DFT results

formula & symmetry & theory & result \\
\hline
SrV2B6 & Immm & r2SCAN meta-GGA & cell volume V (18 atoms) 179.6 Å³ \\
Ca3Rh4Ga4 & I-43m & GGA-PBEsol & cell volume V 431.6 Å³; number of formula units Z 2 \\
cubic K2SnCl6 & Fm-3m & GGA-PBEsol & cell volume V (36 atoms) 976.2 Å³; volume per atom 27.12 Å³ \\
SiAs2S5 & R-3m & r2SCAN+rVV10 & cell volume V (hexagonal axes, 24 atoms) 469.4 Å³; volume per atom 19.56 Å³ \\
LaHg2I3 & Cmcm & r2SCAN+rVV10 & cell volume V 897.6 Å³; number of atoms in the cell 24; volume per atom 37.40 Å³ \\
NbRh & Pmma & SevenNet-l3i5 (machine-learned potential) & cell volume V 64.66 Å³; number of atoms in the cell 4 \\
MnCo2Al & Fm-3m & r2SCAN meta-GGA & cell volume V (16 atoms) 181.4 Å³ \\
ZrSiO4 & P-421m & GGA-PBEsol & cell volume V 122.0 Å³; number of atoms in the cell 12 \\